Calculations on KBa2PuO6 [P21/c] with r2SCAN+U yield a net magnetic moment of 1.0 μB/formula unit.
Calculations on rhombohedral Ta2Zn3Al14Ge [R-3m, #166] with r2SCAN yield a net magnetic moment of 0.00 μB/formula unit.
With r2SCAN, we obtain for triclinic Mn3Fe6Ni4Pt2 [P-1, #2] (remark: another spin order may be lower) a net magnetic moment of 31.38 μB/formula unit.
Calculations on cubic PaNi5H [F-43m, #216] with r2SCAN yield a net magnetic moment of 0.00 μB/formula unit.
Calculations on cubic BiPtTe [P2_13, #198] with r2SCAN yield a net magnetic moment of 0.00 μB/formula unit.
With r2SCAN, we obtain for orthorhombic KGaF4 [Pnma, #62] a net magnetic moment of 0.00 μB/formula unit.
Calculations on TiTaCo4Pt2 [Pmm2] with BEEF-vdW (remark: another spin order may be lower) yield a net magnetic moment of 2.70 μB/formula unit.
Calculations on tetragonal ZnGaSnSb3 [I-42d, #122] with r2SCAN+rVV10 yield a net magnetic moment of 0.00 μB/formula unit.
With r2SCAN, we obtain for WMo2N3 [P-31m] a net magnetic moment of 0.00 μB/formula unit.
Calculations on triclinic Ag6Au3Cd2 [P-1, #2] with r2SCAN yield a net magnetic moment of 0.00 μB/formula unit.
With LDA, we obtain for monoclinic Fe2SnF6 [C2/m, #12] (remark: another spin order may be lower) a net magnetic moment of 8.00 μB/formula unit.
With r2SCAN+D4, we obtain for FeOCl-type TiNI a net magnetic moment of 0.00 μB/formula unit.
With r2SCAN+rVV10, we obtain for trigonal ScZr2ICl6 [P312, #149] a net magnetic moment of 0.00 μB/formula unit.
With r2SCAN+rVV10, we obtain for cubic LiHfCoSn [F-43m, #216] a net magnetic moment of 0.00 μB/formula unit.
Calculations on tetragonal BaBr2 [P4/n, #85] with r2SCAN+rVV10 yield a net magnetic moment of 0.00 μB/formula unit.
Calculations on trigonal Fe2Ga2Ge [P-3m1, #164] with LDA (remark: not the ground state) yield a net magnetic moment of 3.02 μB/formula unit.